| Formula | Symmetry | System | Method | Result |
|---|---|---|---|---|
| pyrite-type platinum diantimonide | - | - | DFT-PBEsol | lowest zone-centre optic mode frequency (negative when imaginary) 74.02 cm⁻¹ |
| potassium hexafluorotantalate | Fm-3m, #225 | - | SevenNet-l3i5 (machine-learned potential) | lowest zone-centre optic mode frequency (negative when imaginary) -34.49 cm⁻¹ |
| CaLiSn | I4/mmm, #139 | - | PET-OMAD-S (machine-learned potential) | lowest zone-centre optic mode frequency (negative when imaginary) 69.87 cm⁻¹ |
| In2Ga2AlAs5 | Imm2, #44 | - | DFT-r2SCAN | lowest zone-centre optic mode frequency (negative when imaginary) 52.23 cm⁻¹ |
| TaNbW2 | Imm2, #44 | - | DFT-PBEsol | lowest zone-centre optic mode frequency (negative when imaginary) 141.5 cm⁻¹; dimensionless electron–phonon coupling λel-ph 0.279; electronic MFP λe (T = 300 K) 14.15 nm |
| hexagonal-diamond Ge | P63/mmc | -2% uniaxial strain along [1-100] | Tersoff (force field) | lowest zone-centre optic mode frequency (negative when imaginary) 111.7 cm⁻¹ |
| AlBN2 | R3m, #160 | at p = 3 GPa | DFT-PBEsol | lowest zone-centre optic mode frequency (negative when imaginary) 300.5 cm⁻¹; lattice thermal conductivity at 300 K, averaged over x, y and z 39.10 W/mK; κph(300 K) perpendicular to the c axis 35.77 W/mK; mean κ_lat of the monoisotopic crystal at T = 300 K 39.66 W/mK |
| InAl4As4Sb | R3m, #160 | - | DFT (LDA) | lowest zone-centre optic mode frequency (negative when imaginary) 36.94 cm⁻¹ |
| MgZnO2 | Cmmm | -1.5% biaxial strain in the (001) plane | DFT-PBEsol | lowest zone-centre optic mode frequency (negative when imaginary) 62.95 cm⁻¹; lattice thermal conductivity at 300 K, averaged over x, y and z 25.11 W/mK; mean κ_lat of the monoisotopic crystal at T = 300 K 26.66 W/mK |
| Ta2VCo2Cu | C2/m, #12 | - | MACE-MPA-0 (machine-learned potential) | lowest zone-centre optic mode frequency (negative when imaginary) 68.15 cm⁻¹ |
| BBr3 | P63/m | at 4 GPa | PBEsol+D3 | lowest zone-centre optic mode frequency (negative when imaginary) 55.75 cm⁻¹ |
| strontium metatantalate | P4/mmm, #123 | - | DFT-PBEsol | lowest zone-centre optic mode frequency (negative when imaginary) 67.87 cm⁻¹; lattice thermal conductivity at 300 K, averaged over x, y and z 7.597 W/mK; κph(300 K) perpendicular to the c axis 8.770 W/mK; lattice contribution to the c-axis thermal conductivity at 300 K 5.250 W/mK; mean κ_lat of the monoisotopic crystal at T = 300 K 7.603 W/mK |
| NaSr2AcTe2Se2 | P2/m, #10 | +3% strain along [010], no Poisson relaxation | DFT-PBEsol | lowest zone-centre optic mode frequency (negative when imaginary) 41.87 cm⁻¹ |
| Y2CoCuC | P4/mmm, #123 | - | DFT-HSE06 | lowest zone-centre optic mode frequency (negative when imaginary) 57.43 cm⁻¹ |
| K3MoO3F3 | R3, #146 | - | MACE-MPA-0 (machine-learned potential) | lowest zone-centre optic mode frequency (negative when imaginary) 80.49 cm⁻¹ |
| Na5BiF8 | C2/m, #12 | - | DFT-r2SCAN | lowest zone-centre optic mode frequency (negative when imaginary) 29.32 cm⁻¹; mean electronic dielectric constant ε∞ 1.983; zero-frequency electronic refractive index (directional average) 1.408 |
| D022 vanadium trialuminide | - | +1.6% strain along [100], no Poisson relaxation | DFT-HSE06 | lowest zone-centre optic mode frequency (negative when imaginary) 223.2 cm⁻¹ |
| BaCaN4 | C2 | -3% biaxial strain in the (001) plane | PET-OMat-S (machine-learned potential) | lowest zone-centre optic mode frequency (negative when imaginary) 109.5 cm⁻¹ |
| BaPb3Ga4O10 | P1 | - | DFT-PBEsol | lowest zone-centre optic mode frequency (negative when imaginary) 41.68 cm⁻¹; mean electronic dielectric constant ε∞ 4.931; zero-frequency electronic refractive index (directional average) 2.221 |
| Mn5Fe | Amm2, #38 | - | MEAM (force field) | lowest zone-centre optic mode frequency (negative when imaginary) 76.39 cm⁻¹ |
| CoSn2 | Fm-3m | +1% biaxial strain in the (001) plane, other dimensions held | DFT-PBEsol | lowest zone-centre optic mode frequency (negative when imaginary) 137.1 cm⁻¹ |
| Rb2KAlF6 | P-3m1, #164 | - | SevenNet-l3i5 (machine-learned potential) | lowest zone-centre optic mode frequency (negative when imaginary) -49.11 cm⁻¹ |
| La4Se3O4 | Amm2, #38 | under biaxial strain of -2.4% in the (010) plane | DFT-PBEsol | lowest zone-centre optic mode frequency (negative when imaginary) 25.20 cm⁻¹ |
| CuGeSbTe | R3m, #160 | +3.6% shear deformation between [0001] and [11-20] | DFT-r2SCAN | lowest zone-centre optic mode frequency (negative when imaginary) 42.08 cm⁻¹ |